DFT results

formula & symmetry & theory & r²SCAN-calculated harmonic lattice heat capacity C$_{v}$ at 298 K [J/(mol K)] \\
\hline
Ir$_{8}$As$_{8}$Te$_{3}$Se$_{5}$ & R3, no. 146 & r2SCAN+rVV10, harmonic, at constant volume & 554 \\
PtMg$_{2}$Si & P6$_{3}$/mmc, no. 194 & r2SCAN, harmonic, at constant volume & 90.0 \\
Ba$_{4}$B$_{2}$ON$_{4}$ & Cmce, no. 64 & r2SCAN, harmonic, at constant volume & 216 \\